Formula & Space group & Case & Theory & Harmonic heat capacity at 298 K by r2SCAN [J/(mol K)] & experiment \\
\hline
Sr6ZrO8 & Fm-3m & - & r2SCAN, harmonic, at constant volume & 322 & - \\
AcAlO3 & Pm-3m & - & r2SCAN, harmonic, at constant volume & 95.5 & - \\
TaVB3 & Cmcm & - & r2SCAN, harmonic, at constant volume & 81.5 & - \\
OsAsSe & P2$_{1}$/c & - & r2SCAN, harmonic, at constant volume & 68.7 & - \\
W$_{3}$Sr$_{4}$S$_{7}$ & Fm$\bar{3}$m & - & r2SCAN, harmonic, at constant volume & 323 & - \\
ordered GaSb$_{0.75}$As$_{0.25}$ & P$\bar{4}$3m & - & r2SCAN+rVV10, harmonic, at constant volume & 47.2 & - \\
BeCdSi2As4 & I-4 & - & r2SCAN, harmonic, at constant volume & 174.4 & - \\
SrH$_{2}$O & P4/nmm & - & r2SCAN, harmonic, at constant volume & 61.6 & - \\
Mn$_{4}$N$_{3}$ & I4/mmm & - & r2SCAN, harmonic, at constant volume & 142.1 & - \\
orthorhombic LiO$_{2}$ & - & - & r2SCAN, harmonic, at constant volume & 56.7 & - \\
CuLa$_{4}$Sb$_{4}$ & I$\bar{4}$2m & - & r2SCAN, harmonic, at constant volume & 218.7 & - \\
Cu8Si & I4/mmm & - & r2SCAN, harmonic, at constant volume & 210.6 & - \\
In$_{4}$HgP$_{4}$S & R3m & - & r2SCAN, harmonic, at constant volume & 227 & - \\
Ti$_{3}$O$_{13}$P$_{3}$ & P2$_{1}$/m & - & r2SCAN, harmonic, at constant volume & 308 & - \\
A15 SnNb$_{3}$ & Pm$\bar{3}$n & - & r2SCAN, harmonic, at constant volume & 95.6 & heat capacity 100 J/(mol K) (300 K) \\
CdAg$_{2}$SiTe$_{4}$ & I$\bar{4}$2m & - & r2SCAN+rVV10, harmonic, at constant volume & 191.2 & - \\
NiYSi$_{2}$ & Cmcm & - & r2SCAN, harmonic, at constant volume & 88.4 & - \\
Ti4MoC5 & R-3m & element: Mo & r2SCAN, harmonic, at constant volume & 174 & - \\
fluorite-type Ga$_{2}$Au & - & - & r2SCAN, harmonic, at constant volume & 72.6 & - \\
Pd$_{8}$Mn & I4/mmm & - & r2SCAN, harmonic, at constant volume & 214.2 & - \\
BaS$_{8}$ & C2 & element: Ba & r2SCAN, harmonic, at constant volume & 199.8 & - \\
CdNa$_{2}$SiO$_{4}$ & Pc & - & r2SCAN, harmonic, at constant volume & 150.4 & - \\
alpha-ThSi2-type LaSi$_{2}$ & - & - & r2SCAN, harmonic, at constant volume & 68.1 & - \\
Cr$_{3}$Tl$_{2}$Te$_{6}$ & C2/m & - & r2SCAN, harmonic, at constant volume & 266 & - \\